First-principles data

r2SCAN predicts that CuInSSe in I212121 has a conventional cell volume (Z = 4) of 365.3 Å³.